DFT results

Compound; Symmetry; Functional; Result
TiV5; P-3m1, #164; AM05; unit cell volume (6 atoms) 80.88 Å³
TaRh2B4; Immm; r²SCAN; "unit cell volume 132.4 Å³; number of formula units Z 2"
LiBrO4; Cmcm, #63; rev-vdW-DF2; unit cell volume (Z = 4) 304.6 Å³
Pd4ZnAl3; R-3m; r²SCAN; unit cell volume (hexagonal axes, Z = 3) 339.4 Å³
MnPd3Au12; P4/mmm, #123; r²SCAN; unit cell volume (16 atoms) 269.9 Å³
ScIn3O6; R3, #146; MACE-MPA-0 (machine-learned potential); unit cell volume (hexagonal axes, Z = 3) 388.0 Å³
Yb3Ag2HgGe3; Amm2, #38; GGA-PBEsol; unit cell volume (Z = 2) 367.1 Å³
CaMg5P4; P-3m1, #164; HSE; "unit cell volume 204.3 Å³; number of formula units Z 1; volume per atom 20.43 Å³"
BaAu2Sn2; I4/mmm, #139; SOGGA; unit cell volume (10 atoms) 253.0 Å³
CaH4S2Br2; C2/m, #12; GGA-PBEsol; "unit cell volume 373.6 Å³; number of atoms in the cell 18"
Mg3STe2; Imm2, #44; AM05; "unit cell volume 355.5 Å³; number of atoms in the cell 12; volume per atom 29.63 Å³"
Bi3Te4; R-3m, #166; r2SCAN+rVV10; "unit cell volume (hexagonal axes) 723.9 Å³; number of formula units Z 3; volume per atom 34.47 Å³"
Ta5CN4; P-6m2, #187; r²SCAN; "unit cell volume 109.0 Å³; number of formula units Z 1"
La2Si3O9; P63/m, #176; PBE0; "unit cell volume (Z = 2) 413.3 Å³; volume per atom 14.76 Å³"
NiPtSi2; P21/m; r²SCAN; "unit cell volume 108.2 Å³; number of formula units Z 2; volume per atom 13.53 Å³"
L12 Pd3Mn; Pm-3m, #221; r²SCAN; "unit cell volume (4 atoms) 59.41 Å³; volume per atom 14.85 Å³"